Simulation summary

At the r2SCAN with HSE06 band edges level, a tin-on-beryllium antisite in chalcopyrite BeSnAs2 (in the growth limit that most favours this defect) (remark: further charges may be stable) shows a formation energy in the +2 charge state with the Fermi level at the valence band maximum of -0.12 eV, a formation energy in the +1 charge state with the Fermi level at the valence band maximum of 1.12 eV and a formation energy in the 0 charge state with the Fermi level at the valence band maximum of 2.43 eV.

According to r²SCAN, La3Rh2Ga9 (Immm) has a reflectance (λ = 450 nm) of 55 %, a reflectance (λ = 550 nm) of 58 %, a reflectance (λ = 633 nm) of 54 % and a reflectance (λ = 650 nm) of 55 %.

At the r²SCAN level, 3R-ZrCl2 shows a powder d_eff of 131 pm/V, a maximum SHG coefficient d for parallel pump and harmonic polarizations of 189 pm/V and a Miller's delta of 0.270 pm/V.

At the r²SCAN level, Hf3AlN (Cmcm) (at 300 kelvin) shows a median MFP of heat-carrying phonons of 73 nm, a median speed of heat-carrying phonons of 2.0 km s⁻¹ and a median relaxation time of heat-carrying phonons of 42 ps.